Computed values

tetragonal La₂Rh₃ZnSb₄ (lanthanum rhodium zinc antimonide) (space group P4̄m2); DFT (r2SCAN); formation energy -0.9 eV/atom
Sr2AuO4 (space group I4/mmm); r2SCAN+rVV10; formation energy -1.9 eV/atom
orthorhombic FrCeCdTe₃ (francium cerium cadmium telluride) (space group Cmcm); r2SCAN+rVV10; formation energy -1.3 eV/atom
chalcopyrite AgAlSe₂; RPBE; formation energy -0.6 eV/atom
orthorhombic Sc₆Pt₅Ag intermetallic (space group Immm); DFT (r2SCAN); formation energy -1.1 eV/atom
BaSr3Al8 (space group P3m1); SCAN (remark: doubtful: it includes the strain energy of another functional's geometry); formation energy -0.2 eV/atom
rhombohedral CaHf₄N₅ (calcium hafnium nitride) (space group R3̄m); DFT (r2SCAN); formation energy -1.9 eV/atom
Ba2CuAu (space group Pmc21); DFT (r2SCAN); formation energy -0.4 eV/atom
monoclinic CaZnGa intermetallic (space group C2/m); DFT (r2SCAN); formation energy -0.5 eV/atom
Pt5SSe8Te (space group P3m1); DFT (r2SCAN) (remark: doubtful: it includes the strain energy of another functional's geometry); formation energy -0.4 eV/atom
monoclinic Rb₄Zr₆CCl₁₈ (space group C2/m); r2SCAN+rVV10; formation energy -2.2 eV/atom
orthorhombic TiO(SeO₄) (space group Pnma); DFT (r2SCAN); formation energy -1.7 eV/atom
orthorhombic NbNi₅ intermetallic (space group Cmmm); DFT (r2SCAN); formation energy -0.2 eV/atom
Sr2Lu2AgAuS6 (space group Amm2); DFT (r2SCAN); formation energy -1.8 eV/atom
trigonal Mn₄FeGe₃ (manganese iron germanide) (space group P3̄1m); DFT (r2SCAN); formation energy -0.2 eV/atom
(MgₓMn₁₋ₓ)₂Si (x = 0.881) (space group Fm3̄m), statistically disordered mixed crystal; DFT (r2SCAN); formation energy -0.2 eV/atom
Hg2Zn2Se3Te (space group R3m); r2SCAN+rVV10; formation energy -0.4 eV/atom
rhombohedral LiTi₂C (lithium titanium carbide) (space group R3m); DFT (LDA); formation energy -0.4 eV/atom
tetragonal Ta₂Pb intermetallic (space group I4/mmm); RPA@r2SCAN; formation energy 0.2 eV/atom
tetragonal Co₂ZnGa₄Ge (cobalt zinc gallium germanide) (space group P4₂/m); rev-vdW-DF2; formation energy 0.2 eV/atom
rhombohedral Ti₃Mo₂ intermetallic (space group R3̄m); optB88-vdW; formation energy -0.1 eV/atom
tetragonal Fe₃Co₄Cu intermetallic (space group P4/mmm); MACE-MPA-0 (machine-learned potential); formation energy 0.0 eV/atom
orthorhombic CuTiVS₄ (copper titanium vanadium sulfide) (space group Pmma); DFT (r2SCAN); formation energy -1.2 eV/atom
rhombohedral Rb₃K₅Cl₈ (rubidium potassium chloride) (space group R3̄m); r2SCAN+rVV10; formation energy -2.3 eV/atom
NiInO3 (space group R3); r2SCAN+U; formation energy -1.3 eV/atom
Heusler Rh2MnSn (space group Fm-3m); r2SCAN+rVV10, corrected for spin-orbit coupling; formation energy -0.6 eV/atom
orthorhombic Mg₂PbGeN₄ (space group Pmn2₁); PET-OMat-S (machine-learned potential); formation energy -0.3 eV/atom
MgZr2ScRu2 (space group I4mm); rMS-RPBEl (remark: doubtful: it includes the strain energy of another functional's geometry); formation energy -0.4 eV/atom
orthorhombic In₃AlAs₂P₂ (space group Cmm2); hybrid DFT (HSE06); formation energy -0.4 eV/atom
orthorhombic Ni(O₂)F (space group C222₁); r2SCAN+U; formation energy -1.0 eV/atom
hexagonal Ni₃AuInBi intermetallic (space group P6̄m2); DFT (r2SCAN); formation energy 0.3 eV/atom
monoclinic La₄Bi₂AsSe (space group P2/m); r2SCAN+rVV10; formation energy -1.7 eV/atom